| Crystal | Space group | Functional | Result |
|---|---|---|---|
| Ca2IrAgC | P4/mmm | r2SCAN meta-GGA | unit-cell volume 100.9 Å³; number of formula units Z 1 |
| ZrSbSe | Immm, No. 71 | r2SCAN+rVV10 | unit-cell volume 279.4 Å³; number of formula units Z 4 |
| MoSi₂CN₃ | R3m, No. 160 | r2SCAN meta-GGA | unit-cell volume (hexagonal axes, 21 atoms) 228.3 Å³ |
| Sc3Te2S2 | C2/m | PET-OMat-S (machine-learned potential) | unit-cell volume 333.9 Å³; number of formula units Z 2 |